First-principles data

crystal & symmetry & theory & remark & result \\
\hline
TlF$_{2}$ & C2/c & r2SCAN+rVV10 & - & cell volume V (24 atoms) 417.8 Å³ \\
Co$_{3}$NiGa$_{4}$Ge$_{4}$ & I-42m & r²SCAN & not the ground state & cell volume V (24 atoms) 343.0 Å³ \\
Zr$_{3}$Pd$_{4}$Bi$_{4}$ & I-42m & r²SCAN & - & unit cell volume 534.4 Å³; number of formula units Z 2 \\
AgInSn & F-43m & r²SCAN & - & unit cell volume (Z = 4) 295.7 Å³; volume per atom 24.64 Å³ \\
Bi$_{2}$Po$_{3}$ & R-3m & r2SCAN+rVV10 & - & volume of the conventional unit cell (hexagonal axes, 15 atoms) 552.0 Å³; volume per atom 36.80 Å³ \\
Ca$_{2}$MgAsN & Ima2 & r²SCAN & - & volume of the unit cell (20 atoms) 382.8 Å³; volume per atom 19.14 Å³ \\
SnSi$_{4}$C$_{5}$ & R3m & GGA-PBE & - & volume of the conventional unit cell (hexagonal axes) 348.4 Å³; number of atoms in the cell 30; volume per atom 11.61 Å³ \\
CeNi$_{2}$P$_{2}$ & I4/mmm & GGA-PBEsol & - & unit-cell volume 141.2 Å³; number of atoms in the cell 10 \\
NbMo$_{2}$Al$_{9}$ & Fmmm & HSE & - & unit cell volume 726.2 Å³; number of atoms in the cell 48; volume per atom 15.13 Å³ \\
In$_{5}$GaTe$_{2}$Se$_{4}$ & P3m1 & PET-OMAD-S+D3(BJ) (machine-learned potential) & - & volume of the unit cell (12 atoms) 338.1 Å³ \\
CdZnSe2 & P-3m1 & r2SCAN+rVV10 & - & unit cell volume (8 atoms) 203.5 Å³ \\
Sc$_{4}$CON$_{2}$ & P-3m1 & GGA-PBEsol & - & unit cell volume 273.8 Å³; number of atoms in the cell 24; volume per atom 11.41 Å³ \\
SiBr$_{3}$ & C2/m & rev-vdW-DF2 & - & cell volume V 528.9 Å³; number of formula units Z 4 \\
In$_{2}$Si & I4/mcm & rev-vdW-DF2 & - & volume of the conventional unit cell (Z = 4) 284.8 Å³ \\
MoRuRhPt & Pmmm & SOGGA & - & unit cell volume (4 atoms) 56.01 Å³; volume per atom 14.00 Å³ \\
Cd4SnTe5 & R3m & r²SCAN & - & conventional cell volume (hexagonal axes) 1116 Å³; number of atoms in the cell 30 \\
KAg$_{2}$SbSe$_{4}$ & I-42m & GGA-PBEsol & - & unit cell volume 449.9 Å³; number of formula units Z 2 \\
rock salt PbSe & Fm-3m & r²SCAN & - & unit cell volume (Z = 4) 235.9 Å³ \\
YScNi$_{2}$Si$_{4}$ & Amm2 & r²SCAN & - & unit-cell volume (16 atoms) 247.4 Å³ \\
CsK$_{2}$B$_{6}$O$_{10}$Br & Cm & PBE0 & - & cell volume 546.8 Å³; number of formula units Z 2 \\
ZrSiO$_{4}$ & I-4m2 & SevenNet-0 (machine-learned potential) & - & unit cell volume 143.3 Å³; number of atoms in the cell 12; volume per atom 11.94 Å³ \\
Na$_{7}$NbO$_{6}$ & R3 & MACE-MPA-0 (machine-learned potential) & - & volume of the unit cell (hexagonal axes) 571.9 Å³; number of atoms in the cell 42 \\
Sb$_{2}$O$_{2}$BrI & P4mm & MACE-MPA-0+D3(BJ) (machine-learned potential) & - & unit cell volume (6 atoms) 129.0 Å³ \\
Ba2LiAuO4 & P4/mmm & SevenNet-l3i5 (machine-learned potential) & - & unit cell volume (Z = 1) 133.7 Å³ \\